DFT results

UY$_{2}$C$_{3}$ [C2/m, No. 12] by HSE06 hybrid DFT -> unit cell volume 378.7 Å³, number of formula units Z 4